DFT results

Compound; Space group; Method; Remark; Result
Na3LaNp2Te6; C2/m; r2SCAN+rVV10 shifted to the HSE06 gap; -; "refractive index at 589 nm (nearly perpendicular to the ab plane) 2.70; refractive index at 589 nm (at 3° from a) 3.16; refractive index at 589 nm (along b) 3.48"
SrMgH4; Cmc21; DFT (r2SCAN); without LO-TO splitting; highest zone-center phonon 1431 cm-1